Calculated properties

## GdGaO$_{3}$ in R3c, no. 161
DFT-LDA results
remark: another spin order may be lower
magnetic moment per formula unit: 7.0 μB